Within N12-SX, MgLaAg2 in Fm-3m, cubic is found to have a theoretical band gap of 0.00 eV.